Calculated properties

Q: What does r2SCAN+D4 give for Al$_{3}$Bi$_{4}$I$_{13}$ (Cm)?
A: The conventional cell volume (Z = 2) is 1734 Å³.